Calculated properties

Within r2SCAN, the Sc-Cu-In compound ScCu9In2 (R-3m) is found to have a Bader volume averaged over Sc sites of 11.7 Å³, a Bader volume averaged over Cu sites of 13.4 Å³ and a Bader volume averaged over In sites of 18.3 Å³.
Within r²SCAN+rVV10, CrTeI (P3m1) is found to have a modulus of rigidity (G) of 15 GPa and an E-modulus of 39 GPa.
Within CAM-B3LYP, Ge2As2Te5 (P-3m1) (-2.25% uniaxial strain along [11-20], other dimensions held) (remark: doubtful) is found to have a calculated bandgap energy of 2.2 eV.
The (100) surface of Ba6Fe8S15 (I4/m) (ending in S over half a plane of Ba, 2 S and 2 Fe) was studied in r2SCAN, where its calculated surface electronic gap equals 0.24 eV.
a film of Ag(111) on Li2O(111) was studied in r²SCAN+rVV10 with HSE06 band edges (remark: this method failed a lab check: a barrier's change between two metals on one substrate), where its electron Schottky barrier equals 4.60 eV and its hole Schottky barrier equals 2.07 eV.
SnGeSe2 (Pmc21) was studied in r²SCAN+rVV10, where its vib. free energy (50 K) equals 21 meV/atom, its vib. free energy (100 K) equals 14 meV/atom, its vib. free energy (200 K) equals -13 meV/atom, its vib. free energy (298 K) equals -52 meV/atom, its vib. free energy (600 K) equals -216 meV/atom and its vib. free energy (1000 K) equals -492 meV/atom.
Mo2ZnO4 (Fd-3m) (+0.75% uniaxial strain along [110]) was studied in PBEsol+DMFT, where its largest paramagnetic-state d-shell local moment at long times equals 0.460 Bohr magnetons, its largest instantaneous d-shell magnetic moment equals 1.794 Bohr magnetons and its effective mass enhancement equals 1.519.
Within r2SCAN, the Sc-Pd-Ag-In compound ScPdAgIn (F-43m) (remark: metallic, and in good metals electrons carry most of the heat) is found to have a B/G ratio of 3.30, a longitudinal speed of sound of 4.32 km s⁻¹, a speed of sound (transverse waves) of 2.01 km s⁻¹, an average speed of sound of 2.26 km s⁻¹, a TD of 256 K and a κL,min of 0.67 W/m-K.
the Ta-Fe-Pt compound Ta3Fe8Pt (R3m) was studied in r²SCAN + spin-orbit coupling, where its spin magnetization equals 1.22 T.
Within r²SCAN with HSE06 band edges, a native O interstitial (O_i) in zircon-type ErPO4 (in the growth environment that most promotes this defect) is found to have a defect formation energy at mid-gap of 3.32 eV.
Within PBEsol, Yb2CdS4 thiospinel is found to have a formation energy from the elements of -1.4 eV atom⁻¹.
Fm-3m LaTe(100) on R-3m CdCN2(01-12) was studied in r²SCAN+rVV10 (remark: this method failed a lab check: work of separation), where its ideal work of separation equals 0.999 J/m2.
A vanadium antisite on the Nb site in Cu6NbVTe8 (copper niobium vanadium telluride) (P-42m) (in the growth environment that most promotes this defect) was studied in r²SCAN+rVV10 with HSE06 band edges, where its ΔEf(q = 0) with the Fermi energy at the VBM equals -0.01 eV.
A (010) film of Zr2O (about 8 Å thick) was studied in MS1, where its D(E) averaged from about 0.2 eV below to about 0.2 eV above EF equals 1.135 states/eV per atom.
RbSr2SbO5 (Immm) was studied in r2SCAN, where its number of electrons in occupied 4p states per Rb atom equals 6.0, its Rb 4p-band center vs. VBM (occupied states) equals -9.44 eV, its number of electrons in occupied 5s states per Sb atom equals 0.7, its Sb 5s-band center vs. VBM (occupied states) equals -7.53 eV, its number of electrons in occupied 5p states per Sb atom equals 1.1 and its Sb 5p-band center vs. VBM (occupied states) equals -4.02 eV.
La5Sn2N2 (lanthanum tin nitride) (P4/mmm) was studied in r²SCAN+rVV10, where its worst-axis resistivity scaling figure of merit ρ0 × λ equals 85.3 ×10⁻¹⁶ Ω m².